| Crystal | Space group | System | Theory | Remark | Result |
|---|---|---|---|---|---|
| PdAu2In4 | R-3m | - | DFT (r2SCAN) | - | elastic tensor component C11 91.5 GPa; elastic tensor component C12 77.3 GPa; elastic tensor component C13 68.6 GPa; elastic tensor component C33 138 GPa; elastic tensor component C44 30.5 GPa; elastic tensor component C14 5.5 GPa |
| ZrCoPt₂ | P4/mmm | - | DFT (r2SCAN) | - | mean imaginary part of the interband dielectric function from 800 to 2500 nm 27 |
| Ta₃WCo₂ | Fmm2 | +1.5% biaxial strain in the (001) plane, other dimensions held | MACE-MPA-0 (machine-learned potential) | - | wavenumber of the lowest-lying optical phonon at the Brillouin zone centre (negative if imaginary) 67.05 cm-1 |
| Ca₅MnO₆ | C2/m | - | r²SCAN+U | - | elastic tensor component C11 228 GPa; elastic tensor component C12 70.9 GPa; elastic tensor component C13 69.5 GPa; elastic tensor component C22 226 GPa; elastic tensor component C23 69.7 GPa; elastic tensor component C33 228 GPa |
| Mg₆TiO₈ | Fm3̄m | Li_Mg | r²SCAN with HSE06 band edges | further charges may be stable | N_unpaired (q = 0) 1; N_unpaired (q = -1) 0.00 |
| FrUCl₆ | R3̄m | - | r²SCAN+U | - | largest local spin moment inside an integration sphere 1.11 Bohr magnetons |
| MnAu₃S₄ | I4̄2m | - | TM | - | mean atomic volume 20.6 A^3/atom |
| Cd₅Be₃Se₄Te₄ | R3m | - | MACE-MPA-0 (machine-learned potential) | without LO-TO splitting | top zone-centre optical mode 515 cm-1 |